Simulation summary

According to HSE06 (with r²SCAN's spin-orbit coupling added), Mg2WTe2Cl4 (P3m1) (gap: HSE06, wavelength: 589, thickness: 500) has a calculated band gap with spin-orbit coupling of 1.01 eV and a calculated excess of the least direct gap over the band gap with spin-orbit coupling of 0.00 eV.
According to r²SCAN's bands with HSE06's correction to the gap (with spin-orbit coupling), BaPtPH (P213) (temperature: 300, carriers: holes, doping: 19) has a calculated band gap with spin-orbit coupling of 1.15 eV.
According to derived from HSE06 and from r²SCAN's bands fitted to HSE06's (with spin-orbit coupling), Cs2NaBiBr6 (I4/m) (temperature: 300, bands: hse06, carriers: holes, doping: 19) has a calculated band gap with spin-orbit coupling of 3.13 eV.
At the derived from HSE06 and from r²SCAN's bands fitted to HSE06's (with spin-orbit coupling) level, InSbO4 (I41md) (temperature: 300, bands: hse06, carriers: holes, doping: 19) shows a calculated band gap with spin-orbit coupling of 2.31 eV.
At the derived from HSE06 and from r²SCAN's bands fitted to HSE06's (with spin-orbit coupling) level, KNaNb2N4 (I-4) (temperature: 300, bands: hse06, carriers: holes, doping: 19) shows a calculated band gap with spin-orbit coupling of 3.43 eV.